Calculated properties

Crystal & Space group & Functional & Result & experiment \\
\hline
cubic bismuth(III) oxide & I-43m, cubic & DFT (r2SCAN) & ε$_{inf}$ 7.57; min. optical phonon freq. -139 1/cm; maximum phonon frequency ω$_{max}$ at Γ (with NAC) 672 1/cm & - \\
monoclinic copper magnesium cobalt fluoride CuMgCoF$_{6}$ & C2/c, monoclinic & hybrid DFT (HSE06) & ε$_{inf}$ 2.31; refractive index 1.52; linear birefringence 0.029; electronic zero-frequency reflectivity R(0) 0.043; clamped-ion polarisability 7.27 Å³ per formula unit & - \\
orthorhombic Sr2Ge & Pnma & DFT (r2SCAN) & ε$_{inf}$ 12.8; ionic contribution to the dielectric constant 12.1; refractive index 3.58; linear birefringence 0.146; electronic zero-frequency reflectivity R(0) 0.317; clamped-ion polarisability 19.2 Å³ per formula unit & - \\
cubic rubidium hexaiodostannate & Fm-3m, cubic & hybrid DFT (HSE06) & ε$_{inf}$ 4.28; refractive index 2.07; linear birefringence 0.000; electronic zero-frequency reflectivity R(0) 0.121; clamped-ion polarisability 47.5 Å³ per formula unit & - \\
anatase hafnia & - & DFT (r2SCAN) & ε$_{inf}$ 3.87; ionic contribution to the dielectric constant 8.84; refractive index 1.97; linear birefringence 0.019; electronic zero-frequency reflectivity R(0) 0.106; clamped-ion polarisability 4.91 Å³ per formula unit & HfO2 (phase not stated): electronic permittivity = 4 (refractive index squared), refractive index = 1.95 (infrared) \\
triclinic gallium titanium fluoride GaTiF$_{6}$ & P-1, triclinic & hybrid DFT (HSE06) & ε$_{inf}$ 2.23; refractive index 1.49; linear birefringence 0.016; electronic zero-frequency reflectivity R(0) 0.039; clamped-ion polarisability 6.97 Å³ per formula unit & - \\
orthorhombic BaFeSi$_{4}$O$_{10}$ & P2$_{1}$2$_{1}$2, orthorhombic & hybrid DFT (HSE06) & ε$_{inf}$ 2.59; refractive index 1.61; linear birefringence 0.013; electronic zero-frequency reflectivity R(0) 0.054; clamped-ion polarisability 18.7 Å³ per formula unit & BaFeSi4O10 (gillespite, P4/ncc): refractive index = 1.619 (at 589 nm, along c), size of the birefringence = 0.002 (single crystal, at 589 nm) \\
Sr5SnS6 & C2/m & r2SCAN and r2SCAN+rVV10 & ε$_{inf}$ 5.17; ionic contribution to the dielectric constant 17.8; refractive index 2.27; linear birefringence 0.004; electronic zero-frequency reflectivity R(0) 0.151; clamped-ion polarisability 44.8 Å³ per formula unit & - \\
monoclinic BaMg$_{2}$Si$_{2}$O$_{7}$ & C2/c, monoclinic & hybrid DFT (HSE06) & ε$_{inf}$ 2.68; refractive index 1.64; linear birefringence 0.018; electronic zero-frequency reflectivity R(0) 0.058; clamped-ion polarisability 13.5 Å³ per formula unit & - \\
huntite-type holmium aluminum borate & - & hybrid DFT (HSE06) & ε$_{inf}$ 3.01; refractive index 1.74; linear birefringence 0.072; electronic zero-frequency reflectivity R(0) 0.072; clamped-ion polarisability 17.2 Å³ per formula unit & - \\
tetragonal K$_{2}$Li(NH$_{2}$)$_{3}$ & P4$_{2}$/m, tetragonal & DFT (r2SCAN) & ε$_{inf}$ 2.53; ionic contribution to the dielectric constant 8.33; refractive index 1.59; linear birefringence 0.026; electronic zero-frequency reflectivity R(0) 0.052; clamped-ion polarisability 11.0 Å³ per formula unit & - \\
orthorhombic HoSI & Pmmn, orthorhombic & hybrid DFT (HSE06) & ε$_{inf}$ 4.42; refractive index 2.10; linear birefringence 0.202; electronic zero-frequency reflectivity R(0) 0.126; clamped-ion polarisability 12.7 Å³ per formula unit & - \\
tetragonal Ba$_{2}$Ca$_{2}$BiPO & I4mm, tetragonal & r2SCAN and r2SCAN+rVV10 & ε$_{inf}$ 8.16; ionic contribution to the dielectric constant 13.4; refractive index 2.86; linear birefringence 0.327; electronic zero-frequency reflectivity R(0) 0.232; clamped-ion polarisability 33.3 Å³ per formula unit & - \\
orthorhombic BaMn$_{2}$O$_{4}$(O$_{2}$)$_{2}$ & Fddd, orthorhombic & hybrid DFT (HSE06) & ε$_{inf}$ 4.31; refractive index 2.08; linear birefringence 0.813; electronic zero-frequency reflectivity R(0) 0.122; clamped-ion polarisability 18.5 Å³ per formula unit & - \\
In2TeSe2 & I41md & hybrid DFT (HSE06) & ε$_{inf}$ 5.76; refractive index 2.40; linear birefringence 0.069; electronic zero-frequency reflectivity R(0) 0.170; clamped-ion polarisability 24.8 Å³ per formula unit & - \\
orthorhombic calcium tellurate & Pbcn, orthorhombic & DFT (r2SCAN) & ε$_{inf}$ 3.26; ionic contribution to the dielectric constant 5.83; refractive index 1.81; linear birefringence 0.144; electronic zero-frequency reflectivity R(0) 0.082; clamped-ion polarisability 8.52 Å³ per formula unit & - \\
ScWO4 & Cmmm & r2SCAN+U and HSE06 & ε$_{inf}$ 4.83; ionic contribution to the dielectric constant 31.9; refractive index 2.20; linear birefringence 0.246; electronic zero-frequency reflectivity R(0) 0.140; clamped-ion polarisability 9.40 Å³ per formula unit & - \\
rhombohedral lead hafnium titanium oxide Pb$_{2}$HfTiO$_{6}$ & R3m, rhombohedral & hybrid DFT (HSE06) & ε$_{inf}$ 5.64; lowest zone-centre optical mode frequency 35 1/cm; maximum phonon frequency ω$_{max}$ at Γ (with NAC) 821 1/cm & - \\
orthorhombic manganese indium bromide MnInBr$_{3}$ & Pnma, orthorhombic & r2SCAN+U+rVV10 and PBEsol+U & ε$_{inf}$ 5.36; ionic contribution to the dielectric constant 16.5; refractive index 2.31; linear birefringence 0.050; electronic zero-frequency reflectivity R(0) 0.157; clamped-ion polarisability 20.0 Å³ per formula unit & - \\
orthorhombic strontium metaniobate & Pbam, orthorhombic & hybrid DFT (HSE06) & ε$_{inf}$ 4.40; refractive index 2.10; linear birefringence 0.251; electronic zero-frequency reflectivity R(0) 0.126; clamped-ion polarisability 15.3 Å³ per formula unit & - \\
hexagonal magnesium tin oxide Mg$_{2}$Sn$_{3}$O$_{8}$ & P6$_{3}$mc, hexagonal & DFT (r2SCAN) & ε$_{inf}$ 3.51; ionic contribution to the dielectric constant 5.49; refractive index 1.87; linear birefringence 0.177; electronic zero-frequency reflectivity R(0) 0.093; clamped-ion polarisability 17.1 Å³ per formula unit & - \\
tetragonal lithium beryllium zirconium fluoride Li$_{6}$BeZrF$_{12}$ & I4$_{1}$/amd, tetragonal & hybrid DFT (HSE06) & ε$_{inf}$ 2.04; refractive index 1.43; linear birefringence 0.005; electronic zero-frequency reflectivity R(0) 0.031; clamped-ion polarisability 12.1 Å³ per formula unit & - \\
Ag2SiS3 & P21/c & DFT (r2SCAN) & ε$_{inf}$ 5.82; ionic contribution to the dielectric constant 4.53; refractive index 2.41; linear birefringence 0.063; electronic zero-frequency reflectivity R(0) 0.171; clamped-ion polarisability 19.0 Å³ per formula unit & - \\
monoclinic calcium scandium molybdenum oxide Ca$_{2}$ScMoO$_{6}$ & P2$_{1}$/c, monoclinic & hybrid DFT (HSE06) & ε$_{inf}$ 4.69; refractive index 2.17; linear birefringence 0.037; electronic zero-frequency reflectivity R(0) 0.136; clamped-ion polarisability 15.9 Å³ per formula unit & - \\
Mg2Ga2SeS4 & P-3m1 & r2SCAN and r2SCAN+rVV10 & ε$_{inf}$ 5.42; ionic contribution to the dielectric constant 4.23; refractive index 2.33; linear birefringence 0.048; electronic zero-frequency reflectivity R(0) 0.159; clamped-ion polarisability 26.3 Å³ per formula unit & - \\
rhombohedral tin sesquioxide & R-3, rhombohedral & r2SCAN and r2SCAN+rVV10 & ε$_{inf}$ 4.37; ionic contribution to the dielectric constant 4.87; refractive index 2.09; linear birefringence 0.098; electronic zero-frequency reflectivity R(0) 0.124; clamped-ion polarisability 10.6 Å³ per formula unit & - \\
ilmenite-type lithium niobate & - & hybrid DFT (HSE06) & ε$_{inf}$ 3.95; refractive index 1.99; linear birefringence 0.353; electronic zero-frequency reflectivity R(0) 0.109; clamped-ion polarisability 6.60 Å³ per formula unit & LiNbO3 (R3c): electronic permittivity = 4.5 (single crystal, at 1060 nm, square of refractive index at 1.06 um), refractive index = 2.2 (at 1550 nm), size of the birefringence = 0.0919 (single crystal, at 600 nm) \\
rhombohedral calcium titanium oxide Ca$_{2}$Ti$_{7}$O$_{16}$ & R-3, rhombohedral & DFT (r2SCAN) & ε$_{inf}$ 6.17; ionic contribution to the dielectric constant 56.8; refractive index 2.48; linear birefringence 0.070; electronic zero-frequency reflectivity R(0) 0.181; clamped-ion polarisability 39.3 Å³ per formula unit & - \\
orthorhombic tin molybdenum oxide SnMoO$_{4}$ & Cmmm, orthorhombic & r2SCAN+U and HSE06 & ε$_{inf}$ 5.09; ionic contribution to the dielectric constant 10.1; refractive index 2.26; linear birefringence 0.384; electronic zero-frequency reflectivity R(0) 0.149; clamped-ion polarisability 9.83 Å³ per formula unit & - \\
cubic tribarium silicate & P-43m, cubic & DFT (r2SCAN) & ε$_{inf}$ 3.31; ionic contribution to the dielectric constant 11.5; refractive index 1.82; linear birefringence 0.000; electronic zero-frequency reflectivity R(0) 0.085; clamped-ion polarisability 17.2 Å³ per formula unit & - \\
Ba4Mn2O7 & Cmce & r2SCAN+U and HSE06 & ε$_{inf}$ 4.37; ionic contribution to the dielectric constant 11.1; refractive index 2.09; linear birefringence 0.016; electronic zero-frequency reflectivity R(0) 0.125; clamped-ion polarisability 26.8 Å³ per formula unit & - \\
orthorhombic zinc nickel titanium oxide ZnNiTiO$_{4}$ & Imma, orthorhombic & hybrid DFT (HSE06) & ε$_{inf}$ 4.58; refractive index 2.14; linear birefringence 0.152; electronic zero-frequency reflectivity R(0) 0.132; clamped-ion polarisability 9.64 Å³ per formula unit & - \\